W3VS4Te4 (space group P3m1)
functional: PBE+D3(BJ)
unit cell volume: 242.7 Å³
number of atoms in the cell: 12

KAsS2 (space group Cc)
functional: r²SCAN+rVV10
unit cell volume: 441.9 Å³
number of atoms in the cell: 16

(SBrF2)(BF4) (space group Cm)
functional: r²SCAN+D4
unit cell volume: 291.1 Å³
number of formula units Z: 2

CrCoPt2 (space group P4/mmm)
functional: MACE-MPA-0 (machine-learned potential)
unit cell volume: 55.81 Å³
number of formula units Z: 1

manganese thiochromite (space group P-1)
functional: HSE06
remark: doubtful
unit cell volume: 124.8 Å³
number of atoms in the cell: 7

MgAg2GeSe4 (space group I-4)
functional: LDA
unit cell volume (16 atoms): 394.4 Å³

CaCu2P2 (space group I4/mmm)
functional: r²SCAN
unit cell volume (Z = 2): 155.2 Å³
volume per atom: 15.52 Å³

Pb4CdS5 (space group R-3m)
functional: PBEsol
unit cell volume (hexagonal axes, Z = 3): 731.9 Å³

ScGaO3 (space group P6_3/mmc)
functional: SevenNet-0 (machine-learned potential)
unit cell volume: 119.6 Å³
number of formula units Z: 2
volume per atom: 11.96 Å³

Ga3AlSb4 (space group Amm2)
functional: PET-OMat-S (machine-learned potential)
unit cell volume: 481.2 Å³
number of atoms in the cell: 16

CsKPdBr4 (space group Pmmm)
functional: PBE
unit cell volume: 283.0 Å³
number of formula units Z: 1

antifluorite potassium oxide (space group Fm-3m)
functional: PBE
unit cell volume: 272.9 Å³
number of formula units Z: 4

CaCuSe2 (space group P4/mmm)
functional: PBE
unit cell volume (Z = 1): 93.54 Å³

GeBi2Te4 (space group I-4m2)
functional: AM05
unit cell volume (14 atoms): 457.5 Å³
volume per atom: 32.68 Å³

Co4SnP (space group P-6m2)
functional: PBE
unit cell volume (Z = 1): 73.08 Å³

In2Ga (space group I4/mmm)
functional: PBEsol
unit cell volume (6 atoms): 136.5 Å³

Hf2Ru3Ni (space group R-3m)
functional: PET-OMat-S (machine-learned potential)
unit cell volume (hexagonal axes): 282.5 Å³
number of atoms in the cell: 18
volume per atom: 15.70 Å³

Pt3TeSSe4 (space group Cm)
functional: BEEF-vdW
remark: doubtful: it relaxed to a cell whose proportions differ from the given one's by over 8%
unit cell volume: 443.2 Å³
number of atoms in the cell: 18
volume per atom: 24.62 Å³

Cu3AgCl4 (space group P-43m)
functional: r²SCAN
unit cell volume (8 atoms): 167.0 Å³

MnFeVO5 (space group C2/c)
functional: r²SCAN+U
unit cell volume: 398.7 Å³
number of atoms in the cell: 32
volume per atom: 12.46 Å³

Al2In3NAs3Sb (space group Cm)
functional: PBEsol
unit cell volume: 473.9 Å³
number of atoms in the cell: 20
volume per atom: 23.70 Å³

RaZnP2O7 (space group P-1)
functional: r²SCAN
unit cell volume: 301.4 Å³
number of atoms in the cell: 22

Sr2TiHfO6 (space group I4/m)
functional: SevenNet-l3i5+D3(BJ) (machine-learned potential)
unit cell volume: 256.6 Å³
number of formula units Z: 2
volume per atom: 12.83 Å³

Fe7Co24Sb (space group Pm-3m)
functional: r²SCAN
unit cell volume: 361.3 Å³
number of atoms in the cell: 32
volume per atom: 11.29 Å³